* thortveitite-type Mg₂As₂O₇(110) surface, 10.3 Å slab: DFT-PBE (remark: doubtful: the cells may differ in a second way, such as a distortion that only some of them made, so their differences needn't come from the stated change) surface energy 0.42 J/m2
* ordered PbZr₀.₅Ti₀.₅O₃ (space group P4mm, no. 99), aluminum on the lead site (AlPb), sublattice concentration 1/6: DFT-HSE06 net spin moment of the cell 1 μB, largest spin moment on one atom 0.490 μB
* CoNiBa₂O₆ (space group R-3m, no. 166): DFT-r2SCAN density 6.44 g/cm³, energy above competing phases 81 meV/atom, cohesive energy 4.97 eV/atom
* RuAt₂ (space group Fd-3m, no. 227): DFT-HSE06 calculated least direct gap 1.85 eV